{"formula": "Fe3Sn4", "sg": "C2/m", "xc": "PBEsol+DMFT", "electronic specific heat coefficient C_el/T [mJ/(mol K²)]": 101.08}
{"formula": "CrO7RbV2", "sg": "P2/c", "xc": "r²SCAN+U", "phonon entropy S_ph(50 K) [J/(mol K)]": 16, "phonon entropy S_ph(100 K) [J/(mol K)]": 54, "phonon entropy S_ph(200 K) [J/(mol K)]": 136, "phonon entropy S_ph(298 K) [J/(mol K)]": 208, "phonon entropy S_ph(600 K) [J/(mol K)]": 367, "phonon entropy S_ph(1000 K) [J/(mol K)]": 499}
{"formula": "NbSSe5Sn2", "sg": "P3m1", "case": "under 3 GPa", "xc": "PBEsol+DMFT", "electronic specific heat coefficient C_el/T [mJ/(mol K²)]": 7.992}
{"formula": "CHf2MoN2", "sg": "Imm2", "xc": "PBEsol+DMFT", "electronic specific heat coefficient C_el/T [mJ/(mol K²)]": 5.502}
{"formula": "GaGeMoO6", "sg": "P4_2nm", "xc": "r²SCAN+U", "heat capacity at constant volume (50 K) [J/(mol K)]": 12.6, "heat capacity at constant volume (100 K) [J/(mol K)]": 50.4, "heat capacity at constant volume (200 K) [J/(mol K)]": 119.7, "heat capacity at constant volume (298 K) [J/(mol K)]": 160.2, "heat capacity at constant volume (600 K) [J/(mol K)]": 204.3, "heat capacity at constant volume (1000 K) [J/(mol K)]": 216.9}
{"formula": "B4BaNb", "sg": "Cmmm", "xc": "PBEsol+DMFT", "electronic specific heat coefficient C_el/T [mJ/(mol K²)]": 4.908}
{"formula": "In3N3Ta2Ti4", "sg": "C2/c", "xc": "r²SCAN", "hull distance [meV per atom]": 64, "crystal binding energy relative to isolated atoms [eV atom⁻¹]": 5.69, "density of states at the Fermi level [per eV per atom]": 0.48, "γ_band [mJ/(mol K²)]": 13.6, "calculated density [g/cm³]": 8.93, "heat of formation with spin-orbit effects included [eV atom⁻¹]": -1.002}
{"formula": "CoRu3", "sg": "P4/mmm", "xc": "PBEsol+DMFT", "electronic specific heat coefficient C_el/T [mJ/(mol K²)]": 14.324}